DFT results

Ga2TaSbO8 (space group Cmmm) (at 12 GPa) was studied in DFT-r2SCAN, where its mean atomic volume equals 10 Å^3/atom.

orthorhombic Bi4PbAlSr2 (space group Pmma) was studied in MACE-MPA-0 (machine-learned potential), where its formation energy per atom equals -0.4 eV per atom.